At the r2SCAN+U level, Ba3Fe2TiO8 (#40) shows a magnetic moment per atom of 0.00 μB per atom.
At the r2SCAN + spin-orbit coupling level, electrons as charge carriers in GaAl2(PO4)3 (#5) shows a maximum power factor per unit relaxation time (PF/τ) at room temperature of 3.2 ×10¹⁰ W/(m K² s), a maximum power factor per unit relaxation time (PF/τ) at 600 K of 8.1 ×10¹⁰ W/(m K² s) and a maximum power factor per unit relaxation time (PF/τ) at 900 K of 13 ×10¹⁰ W/(m K² s).
At the DFT-r2SCAN level, NaY(CO3)2 (C2/c) shows a valence-band separation E_v1 − E_v2 of 0.38 eV.
At the DFT-r2SCAN level, ScAu4 (#87) shows a maximum phonon energy of 28 meV.
According to r2SCAN+rVV10, amorphous Si92B8 oxynitride with 91% N (remark: a learned potential made the glass) has an average B Born effective charge Z* of 2.08 e, an average N Born effective charge Z* of -2.40 e, an average O Born effective charge Z* of -2.03 e and an average Si Born effective charge Z* of 3.29 e.
At the DFT-r2SCAN level, BaPaPN4 (#11) shows an energy above the convex hull of 70 meV/atom, an energy of cohesion of 5.79 eV per atom, a mass density of 6.95 g/cm³ and a spin-orbit-corrected formation energy per atom of -1.382 eV per atom.
According to r2SCAN with HSE06 band edges, a Mo antisite on the Sc site in orthorhombic scandium molybdate (remark: further charges may be stable) has a zero-phonon line (ZPL) for electron capture at q = +2 of 2.67 eV, a relaxation energy for electron capture in charge state +2 of 0.64 eV, an average phonon energy for electron capture in charge state +2 of 97 meV, a lower-bound estimate of the Huang–Rhys parameter S for electron trapping in charge state +2 of 6.6, a classical barrier for nonradiative electron capture in the +2 charge state of 1.60 eV and a PL peak position for radiative electron capture by the +2 charge state of 2.03 eV.
At the DFT-r2SCAN level, RbGeB3O7 (Pna21) shows a Fröhlich polaron constant α of conduction electrons of 3.29, an electron polaron binding energy E_p of 171 meV, a polaronic electron mass of 1.2 m0, a hole Fröhlich parameter α_h of 10.7 and an average LO phonon energy of 50 meV.
According to HSE06 + spin-orbit coupling, electrons as charge carriers in AuInO2 (#166) has a maximum power factor per unit relaxation time (PF/τ) at room temperature of 2.8 ×10¹⁰ W/(m K² s), a maximum power factor per unit relaxation time (PF/τ) at 600 K of 7.7 ×10¹⁰ W/(m K² s) and a maximum power factor per unit relaxation time (PF/τ) at 900 K of 14 ×10¹⁰ W/(m K² s).
At the G0W0 from HSE06 level, Rb3S2F (P63/m) shows a minimum direct G0W0 band gap (HSE06 starting point) of 4.91 eV and a minimum direct gap minus fundamental gap (G0W0 on HSE06) of 0.34 eV.
At the DFT-r2SCAN level, LaYGaSi (#38) shows a 11 component of the elastic stiffness tensor in Voigt notation of 130 GPa, a 12 component of the elastic stiffness tensor in Voigt notation of 40.3 GPa, a 13 component of the elastic stiffness tensor in Voigt notation of 29.8 GPa, a 22 component of the elastic stiffness tensor in Voigt notation of 124 GPa, a 23 component of the elastic stiffness tensor in Voigt notation of 45.8 GPa and a 33 component of the elastic stiffness tensor in Voigt notation of 134 GPa.
At the DFT-r2SCAN level, Ba2Y(BO3)2Cl (#11) shows a c_v at 298 K of 0.416 J/g·K.